GGA-PBEsol predicts that SnSi3CGe3 in Amm2 has a volume of the conventional unit cell of 294.2 Å³ and a number of formula units Z of 2.

PET-OMAD-S (machine-learned potential) predicts that trigonal Mg2CdO3 in P-3m1 has a volume of the conventional unit cell (6 atoms) of 63.40 Å³.

r2SCAN+U gives Na2CrF4 in P21/c a volume of the conventional unit cell (14 atoms) of 177.0 Å³ and a volume per atom of 12.64 Å³.

mBEEF gives Sc3HfSb2C2 in P3m1 a volume of the conventional unit cell (8 atoms) of 141.0 Å³.

BLYP+D3 predicts that tetragonal ordered NaMg0.5Zn0.5As in P-4m2 has a volume of the conventional unit cell (6 atoms) of 129.1 Å³.

r2SCAN+SOC predicts that RhAg2Zn3 in P4/mmm has a volume of the conventional unit cell (Z = 1) of 88.77 Å³.

r²SCAN gives delta-AlO(OH) in Pmn2_1 a volume of the conventional unit cell (Z = 2) of 56.24 Å³ and a volume per atom of 7.030 Å³.

r2SCAN+rVV10 gives orthorhombic AgRuS3 in Pca2_1 a volume of the conventional unit cell of 647.6 Å³ and a number of formula units Z of 8.

PET-OMat-S (machine-learned potential) predicts that EuZn3 in Fm-3m has a volume of the conventional unit cell of 314.6 Å³ and a number of formula units Z of 4.

GGA-PBEsol gives orthorhombic Cs2SnBrI3 in Immm a volume of the conventional unit cell of 664.3 Å³, a number of atoms in the cell of 14 and a volume per atom of 47.45 Å³.

optB88-vdW predicts that trigonal HfMoS2Te2 in P-3m1 (remark: doubtful: it relaxed to a cell whose proportions differ from the given one's by over 8%) has a volume of the conventional unit cell of 139.6 Å³ and a number of formula units Z of 1.

r2SCAN+rVV10 gives Rb2PdI5 in Cmmm a volume of the conventional unit cell of 665.0 Å³ and a number of formula units Z of 2.

rev-vdW-DF2 predicts that rhombohedral Ba2CuZn in R3m has a volume of the conventional unit cell (hexagonal axes) of 434.5 Å³ and a number of atoms in the cell of 12.

r2SCAN+D3(BJ) gives rhombohedral PtZr2S3Se3 in R3 a volume of the conventional unit cell (hexagonal axes) of 620.8 Å³ and a number of atoms in the cell of 27.

r²SCAN predicts that rhombohedral V2CrMn3 in R-3m has a volume of the conventional unit cell (hexagonal axes) of 211.2 Å³, a number of atoms in the cell of 18 and a volume per atom of 11.74 Å³.

AM05 predicts that cubic HfPt3B in Pm-3m has a volume of the conventional unit cell (Z = 1) of 74.69 Å³.